Computed values

WZr2TiN4 [Pmm2] was studied in SevenNet-l3i5 (machine-learned potential), where its volume of the unit cell equals 89.25 Å³, its number of formula units Z equals 1 and its volume per atom equals 11.16 Å³.
Within MACE-MPA-0 (machine-learned potential), InGa3N2AsP [Cm] is found to have a volume of the conventional unit cell (16 atoms) of 281.7 Å³.
Within r2SCAN, SnWO4 [Pnna] is found to have a unit cell volume (24 atoms) of 330.7 Å³ and a volume per atom of 13.78 Å³.
Sc6Zn6SnPb2 [C2/m] was studied in r2SCAN, where its cell volume (Z = 2) equals 590.5 Å³.
In4AsN3 [Cm] was studied in GFN1-xTB (tight binding), where its unit cell volume (16 atoms) equals 310.0 Å³ and its volume per atom equals 19.38 Å³.
La2FeAlO6 [R-3] was studied in SevenNet-0 (machine-learned potential), where its cell volume (hexagonal axes) equals 354.3 Å³ and its number of formula units Z equals 3.
Within r2SCAN, Sr4ZrN4 [P-1] is found to have a volume of the conventional unit cell of 355.5 Å³ and a number of atoms in the cell of 18.
Within LDA, B2 TiNi [Pm-3m] is found to have a unit cell volume of 25.34 Å³, a number of atoms in the cell of 2 and a volume per atom of 12.67 Å³.